When Cu2HgSnS4 (Pmn21) is calculated with r²SCAN, the unit cell volume (Z = 2) is 341.3 Å³ and the volume per atom is 21.33 Å³. When Co2KCs2F9 (P63/mmc, hexagonal) is calculated with PBE+U, the unit cell volume (28 atoms) is 505.7 Å³ and the volume per atom is 18.06 Å³. We ran r²SCAN on Y4Si2O7N2 (P21/c) and found that its unit cell volume is 801.6 Å³ and its number of atoms in the cell is 60. We ran PET-OMAD-S (machine-learned potential) on In2Au3Cu3 (Pmmm, orthorhombic) and found that its unit cell volume (8 atoms) is 126.7 Å³. We ran r2SCAN+rVV10 on NaCsAsH (P3m1, trigonal) and found that its unit cell volume is 113.4 Å³, its number of atoms in the cell is 4 and its volume per atom is 28.36 Å³. When TlCsBrF2 (Imm2, orthorhombic) is calculated with PET-MAD-S 1.6 (machine-learned potential), the unit cell volume is 555.0 Å³ and the number of formula units Z is 4. When RuCuZn2 (Fm-3m) is calculated with r²SCAN, the unit cell volume (16 atoms) is 207.2 Å³. We ran rVV10 on AuPd2Sc (P4/mmm, tetragonal) and found that its unit cell volume is 68.18 Å³, its number of formula units Z is 1 and its volume per atom is 17.04 Å³. We ran r²SCAN on Co6HfSi6 (P6/mmm, hexagonal) and found that its unit cell volume is 152.1 Å³, its number of atoms in the cell is 13 and its volume per atom is 11.70 Å³. When Cd4OSe2S (Pc) is calculated with HSE06, the unit cell volume (16 atoms) is 391.3 Å³. We ran MACE-MPA-0+D3(BJ) (machine-learned potential) on Bi2CuAgO2S2 (P-4m2, tetragonal) and found that its unit cell volume (8 atoms) is 133.1 Å³ and its volume per atom is 16.64 Å³. When MoW2NbSi8 (Cmmm, orthorhombic) is calculated with MS0, the unit cell volume is 327.7 Å³ and the number of formula units Z is 2.